Hg4CdZnS2Se4 [Cm, no. 8]
functional: HSE06 hybrid DFT
remark: doubtful: it includes the strain energy of another functional's geometry
ΔH_mix relative to CdHg2SSe2 (Cmc21) and ZnHg2SSe2 (Cmc21): 2.562 meV atom⁻¹